DFT results

## α-NiS (P63/mmc), -0.8% uniaxial strain along [1-100]
MACE-MPA-0 (machine-learned potential) results
E_strain: 0.236 meV atom⁻¹
uniaxial normal stress (compression negative): -0.723 GPa

## fluorite-type NiSi2, sheared by +3% between the [001] and [110] axes
GFN1-xTB (tight binding) results
E_strain: 0.980 meV atom⁻¹
tangential stress: 0.561 GPa

## rhombohedral TaNbW5Mo (R3m, #160), under biaxial strain of +1.6% in the (0001) plane, other dimensions fixed
DFT (r2SCAN) results
E_strain: 15.41 meV atom⁻¹
mean in-plane stress σ∥ (positive = tensile): 9.428 GPa

## delafossite AgInO2 (R-3m, #166), under biaxial strain of +1% in the (0001) plane, other dimensions fixed
DFT-PBE results
E_strain: 1.755 meV atom⁻¹
mean in-plane stress σ∥ (positive = tensile): 2.100 GPa

## orthorhombic perovskite BaTiO3, under biaxial strain of +2.4% in the (100) plane, other dimensions fixed
DFT-PBE results
E_strain: 7.162 meV atom⁻¹
mean in-plane stress σ∥ (positive = tensile): 3.421 GPa

## cubic Mg2Si, -2.25% strain along [110], no Poisson relaxation
CHGNet 0.3.0 (machine-learned potential) results
E_strain: 1.930 meV atom⁻¹
uniaxial normal stress (compression negative): -1.182 GPa

## cubic ZnO (F-43m, #216), under biaxial strain of +4.5% in the (111) plane, other dimensions fixed
Tersoff (force field) results
E_strain: 44.72 meV atom⁻¹
mean in-plane stress σ∥ (positive = tensile): 12.32 GPa

## tetragonal Zn2SSe (P-4m2, #115), biaxially strained by +1.5% in the (001) plane
Stillinger-Weber (force field) results
E_strain: 2.989 meV atom⁻¹
mean in-plane stress σ∥ (positive = tensile): 1.480 GPa

## face-centered cubic Al, +2% strain along [001], no Poisson relaxation
PET-OMAD-S (machine-learned potential) results
E_strain: 2.366 meV atom⁻¹
uniaxial normal stress (compression negative): 2.276 GPa

## hexagonal La2O3 (P-3m1, #164), under biaxial strain of +2.4% in the (0001) plane, other dimensions fixed
DFT-PBEsol results
E_strain: 17.86 meV atom⁻¹
mean in-plane stress σ∥ (positive = tensile): 7.323 GPa

## B1 TiC, sheared by +3.38% between the [110] and [001] axes
GFN1-xTB (tight binding) results
E_strain: 4.865 meV atom⁻¹
tangential stress: 4.685 GPa

## zinc blende InP, biaxially strained by +1.5% in the (001) plane
RPBE results
E_strain: 2.828 meV atom⁻¹
mean in-plane stress σ∥ (positive = tensile): 1.150 GPa

## orthorhombic CoCu3 (Cmmm, #65), uniaxially strained by +3% along [100]
SevenNet-0 (machine-learned potential) results
E_strain: 3.337 meV atom⁻¹
uniaxial normal stress (compression negative): 2.825 GPa

## tetragonal BaO2, under biaxial strain of +2.4% in the (001) plane, other dimensions fixed
DFT (r2SCAN) results
E_strain: 10.32 meV atom⁻¹
mean in-plane stress σ∥ (positive = tensile): 4.247 GPa

## fluorite CaF2, uniaxially strained by +1.5% along [001]
DFT (r2SCAN) results
E_strain: 0.702 meV atom⁻¹
uniaxial normal stress (compression negative): 2.232 GPa

## trigonal Ge3Si (P3m1, #156), biaxially strained by -3% in the (0001) plane
rSCAN results
E_strain: 26.89 meV atom⁻¹
mean in-plane stress σ∥ (positive = tensile): -6.916 GPa

## galena (PbS) (Fm-3m, #225), biaxially strained by +3% in the (001) plane
DFT-PBE results
E_strain: 18.62 meV atom⁻¹
mean in-plane stress σ∥ (positive = tensile): 3.385 GPa

## tetragonal Pb3ZrTi2O9 (P4mm, #99), biaxially strained by +1.5% in the (001) plane
SevenNet-l3i5 (machine-learned potential) results
remark: doubtful: it relaxed to a cell whose proportions differ from the given one's by over 8%
E_strain: 1.501 meV atom⁻¹
mean in-plane stress σ∥ (positive = tensile): 1.025 GPa

## rhombohedral MgZnO2 (R3m, #160), uniaxially strained by +2.25% along [11-20]
rigid-ion Morse (force field) results
E_strain: 1.491 meV atom⁻¹
uniaxial normal stress (compression negative): 1.711 GPa

## orthorhombic Ca2Ge, under biaxial strain of -1.5% in the (001) plane, other dimensions fixed
DFT-PBEsol results
E_strain: 3.753 meV atom⁻¹
mean in-plane stress σ∥ (positive = tensile): -1.364 GPa

## HfTiS4 (P-3m1), +1% biaxial strain in the (0001) plane
rev-vdW-DF2 results
E_strain: 1.961 meV atom⁻¹
mean in-plane stress σ∥ (positive = tensile): 1.662 GPa

## trigonal Al3NP2 (P3m1, #156), biaxially strained by +0.8% in the (11-20) plane
DFT (r2SCAN) results
E_strain: 1.445 meV atom⁻¹
mean in-plane stress σ∥ (positive = tensile): 1.749 GPa

## Pt2Si (I4/mmm), +2.25% shear strain between [100] and [001]
SevenNet-l3i5 (machine-learned potential) results
remark: doubtful: this method may have relaxed the cell to another structure than the given one
E_strain: 0.720 meV atom⁻¹
tangential stress: 0.655 GPa

## monoclinic B2NP (Cm, #8), +1.5% strain along [010], no Poisson relaxation
PBE+D3(BJ) results
E_strain: 3.591 meV atom⁻¹
uniaxial normal stress (compression negative): 8.235 GPa

## rhombohedral InAlAsSb (R3m, #160), -1.5% strain along [0001], no Poisson relaxation
PET-OMAD-S (machine-learned potential) results
E_strain: 1.999 meV atom⁻¹
uniaxial normal stress (compression negative): -1.488 GPa

## wurtzite InN (P63mc, #186), uniaxially strained by +1.2% along [11-20]
GFN1-xTB (tight binding) results
E_strain: 0.669 meV atom⁻¹
uniaxial normal stress (compression negative): 1.015 GPa

## ScGaN2 (R-3m), +1% biaxial strain in the (0001) plane
PET-OMAD-S (machine-learned potential) results
E_strain: 3.178 meV atom⁻¹
mean in-plane stress σ∥ (positive = tensile): 4.840 GPa

## monoclinic Zr2TiGeO8 (Cm, #8), biaxially strained by +1% in the (100) plane
DFT (LDA) results
E_strain: 1.804 meV atom⁻¹
mean in-plane stress σ∥ (positive = tensile): 2.189 GPa

## WSSe, sheet, -1.2% biaxial strain in its plane
DFT-PBE results
E_strain: 4.578 meV atom⁻¹
mean in-plane 2D stress (positive = tensile): -2.054 N/m

## rhombohedral InGaN2 (R3m, #160), uniaxially strained by +1% along [0001]
GFN1-xTB (tight binding) results
E_strain: 0.528 meV atom⁻¹
uniaxial normal stress (compression negative): 1.169 GPa

## wurtzite GaN (P63mc), +1% biaxial strain in the (0001) plane, other dimensions held
GFN1-xTB (tight binding) results
E_strain: 1.892 meV atom⁻¹
mean in-plane stress σ∥ (positive = tensile): 2.275 GPa

## zinc-blende ZnSe (F-43m), +1.6% biaxial strain in the (001) plane
DFT-PBE results
E_strain: 2.405 meV atom⁻¹